First-principles data

According to r2SCAN+U, Fe₄Mo₆O₂₄Zn₃ (P1̄, #2) has a formation enthalpy of -1.79 eV/atom.
At the r²SCAN level, BaMgS₃Zn (Cmcm, #63) (at T = 300 K) shows a phonon frequency at 50% of cumulative κ_lat (grain size 100 nm) of 74 cm⁻¹ and a phonon frequency at 90% of cumulative κ_lat (grain size 100 nm) of 191 cm⁻¹.
According to r²SCAN, MgPd₄TiZn₂ (P4/mmm, #123) has a Drude plasma frequency of 4.92 eV, an rms Fermi velocity ⟨v_F²⟩^(1/2) of 5.11 ×10⁵ m/s, a ρλ of 11.3 ×10⁻¹⁶ Ω m², a lowest plasma frequency ω_p of 3.75 eV, a highest plasma frequency ω_p in any direction of 5.41 eV and a ρλ product along the best axis of 9.23 ×10⁻¹⁶ Ω m².
According to r²SCAN, Ta2InB (P63/mmc) has a N(E_F) of 0.23 per eV per atom.
At the r²SCAN level, BaGe₂Ni₂ (Cmcm, #63) shows a small-sphere absorption in water over the 400–700 nm range of 21 μm²/μm³ and a small-sphere absorption in water over the 700–1350 nm range of 6.4 μm²/μm³.
At the r²SCAN level, CaCu₃Ga₂O₁₂Ta₂ (Pn3̄, #201) (at T = 300 K) shows a lattice thermal conductivity (k_L) of 7.4 W/(m·K), a lattice thermal conductivity κ_pure of isotopically pure material of 7.4 W/(m·K), a lattice contribution to the thermal conductivity with 100 nm grains of 4.5 W/(m·K), a phonon thermal diffusivity D_ph of 2.4 mm²/s, a heat capacity at constant volume (C_v) of 3.08 MJ/(m³ K) and a heat-capacity-weighted anharmonic linewidth (% of frequency) of 1.6.
At the rev-vdW-DF2 level, BrIN₂Zr₂ (Pmm2, #25) shows a calculated density of 5.032 g cm⁻³, an average nearest-neighbor distance of 2.386 Å, a unit cell dimension a of 3.681 Å, a b-axis length of 4.116 Å, a cell length c of 9.088 Å and an avg. NN distance at the Zr site (4 neighbors) of 2.153 Å.
According to r²SCAN, Cd₃Tb (P6₃/mmc, #194) has a ρ(300 K) of 28.0 uOhm cm.